Calculated properties

ordered Ge₀.₂Si₀.₈C (space group Cm)
functional: GFN1-xTB (tight binding)
lowest optical phonon at the zone centre (negative if imaginary): 184.4 cm⁻¹

Ti₃MnFe₂ (space group P4/mmm), under an applied pressure of 4 GPa
functional: PET-OMat-S (machine-learned potential)
lowest optical phonon at the zone centre (negative if imaginary): 115.9 cm⁻¹